Computed values

HSE06 gives LaCu16Be7AlGe7Se32 (P-42m) a M_tot per f.u. of 0.00 μ_B. PBE gives Sc2Ti5Ni21 (P-3m1) a M_tot per f.u. of 0.00 μ_B. r2SCAN+U+rVV10 predicts that CrPaCl6 (C2/m) has a M_tot per f.u. of 5.00 μ_B. r²SCAN predicts that Nd3SmPa4O16 (P-4m2) (remark: 4f moments left out) has a M_tot per f.u. of 0.00 μ_B. r2SCAN+rVV10 gives RbEuBr3 (I4/mcm) a M_tot per f.u. of 7.0 μ_B. r²SCAN gives MgCdS2 (R32) a M_tot per f.u. of 0.00 μ_B. r²SCAN predicts that orthorhombic FeGaO3 has a M_tot per f.u. of 0.00 μ_B. HSEsol predicts that Na20Ag4Ge7TeSe28 (P1) has a M_tot per f.u. of 0.00 μ_B.